Computed values

## TaTiLaGe$_2$ in I$\bar{4}$m2
r²SCAN results
electric field gradient V$_{zz}$ at La: -9.93 ×10²¹ V/m²
EFG asymmetry (La): 0.00
absolute value of the nuclear quadrupole coupling constant of lanthanum: 49.5 MHz
highest-frequency La NQR line: 10.6 MHz
electric field gradient V$_{zz}$ at Ti: 2.92 ×10²¹ V/m²
EFG asymmetry (Ti): 0.00

## K$_3$Rb$_3$Te$_2$S$_4$ in P$\bar{6}$2m
r2SCAN+rVV10 results
electric field gradient V$_{zz}$ at Rb: 1.82 ×10²¹ V/m²
EFG asymmetry (Rb): 0.96
absolute value of the nuclear quadrupole coupling constant of rubidium: 5.87 MHz
highest-frequency Rb NQR line: 3.36 MHz
electric field gradient V$_{zz}$ at K: -1.02 ×10²¹ V/m²
EFG asymmetry (K): 0.20

## BiSrSe$_3$ in C2/m
r2SCAN+rVV10 results
electric field gradient V$_{zz}$ at Sr: 4.92 ×10²¹ V/m²
EFG asymmetry (Sr): 0.62
absolute value of the nuclear quadrupole coupling constant of strontium: 36.3 MHz
highest-frequency Sr NQR line: 5.86 MHz
electric field gradient V$_{zz}$ at Bi: -30.2 ×10²¹ V/m²
EFG asymmetry (Bi): 0.23

## InBS$_2$ in R$\bar{3}$m
r²SCAN results
electric field gradient V$_{zz}$ at In: -6.42 ×10²¹ V/m²
EFG asymmetry (In): 0.62
absolute value of the nuclear quadrupole coupling constant of indium: 120 MHz
highest-frequency In NQR line: 19.3 MHz
electric field gradient V$_{zz}$ at B: 0.51 ×10²¹ V/m²
EFG asymmetry (B): 0.51

## Zr3Pt2CuAl3 in P-62m
r²SCAN results
electric field gradient V$_{zz}$ at Al: -1.03 ×10²¹ V/m²
absolute value of the nuclear quadrupole coupling constant of aluminum: 3.67 MHz
highest-frequency Al NQR line: 1.10 MHz

## Ti2Cr4Si5 in Ibam
r²SCAN results
electric field gradient V$_{zz}$ at Ti: -1.66 ×10²¹ V/m²
EFG asymmetry (Ti): 0.53
absolute value of the nuclear quadrupole coupling constant of titanium: 9.89 MHz
highest-frequency Ti NQR line: 2.06 MHz

## Pd$_3$IrSc$_2$Si$_4$ in P$\bar{4}$m2
r²SCAN results
electric field gradient V$_{zz}$ at Sc: 1.63 ×10²¹ V/m²
EFG asymmetry (Sc): 0.03
absolute value of the nuclear quadrupole coupling constant of scandium: 8.66 MHz
highest-frequency Sc NQR line: 1.86 MHz

## La$_2$Si$_3$O$_9$ in P6$_3$/m
r²SCAN results
electric field gradient V$_{zz}$ at La: 12.7 ×10²¹ V/m²
EFG asymmetry (La): 0.00
absolute value of the nuclear quadrupole coupling constant of lanthanum: 63.1 MHz
highest-frequency La NQR line: 13.5 MHz
electric field gradient V$_{zz}$ at Si: 2.91 ×10²¹ V/m²
EFG asymmetry (Si): 0.58